First-principles data

Compound & Symmetry & Method & Remark & Polycrystalline longitudinal sound velocity [km/s] & Shear sound speed (polycrystalline) [km/s] & Debye temperature (elastic) [K] \\
\hline
Ta2WRu & F-43m & PET-OMAD-S (machine-learned potential) & - & 4.774 & 2.468 & 327.0 \\
CaNiPt2Al2 & Cmmm & GAM & - & 4.962 & 2.897 & 371.7 \\
Yb2Ag3RuSi4 & C222 & DFT-PBEsol & - & 4.615 & 2.476 & 318.0 \\
Fe2AgS4 & Fd-3m & SevenNet-0 (machine-learned potential) & not the ground state & 5.255 & 2.117 & 276.2 \\